First-principles data

Calculations on Sn2TaSe3Te3 [P3m1] with PBE+D3(BJ) yield a cell volume V of 234.9 Å³ and a number of atoms in the cell of 9.
With PET-OMat-S (machine-learned potential), we obtain for Fe3Ni [Immm] a cell volume V of 92.38 Å³ and a number of atoms in the cell of 8.
With r2SCAN, we obtain for Ru2CoSi [F-43m] a cell volume V (Z = 4) of 206.4 Å³ and a volume per atom of 12.90 Å³.
Calculations on KGeAs [P3m1] with r²SCAN+D3(BJ) yield a cell volume V (Z = 1) of 79.69 Å³.
Calculations on LiYS2 [I41/amd] with PBEsol yield a cell volume V of 317.5 Å³ and a number of formula units Z of 4.
Calculations on BaYCo4P4 [P4/mmm] with r2SCAN yield a cell volume V of 158.9 Å³ and a number of atoms in the cell of 10.
Calculations on Hg3NCl3 [Pm] with PBEsol yield a cell volume V of 170.7 Å³ and a number of atoms in the cell of 7.
With r2SCAN, we obtain for ScBe13 [Fm-3c] a cell volume V of 1009 Å³ and a number of formula units Z of 8.
Calculations on Ta2Au3 [I4/mmm] with r²SCAN-L yield a cell volume V (Z = 2) of 177.0 Å³.
Calculations on CaRh2Sn [Fm-3m] with r2SCAN yield a cell volume V of 279.4 Å³ and a number of atoms in the cell of 16.
Calculations on BaSrTiO4 [I4mm] with PBEsol yield a cell volume V of 199.9 Å³, a number of atoms in the cell of 14 and a volume per atom of 14.28 Å³.
Calculations on TiNbWAl [I-4m2] with mBEEF yield a cell volume V of 128.4 Å³ and a number of formula units Z of 2.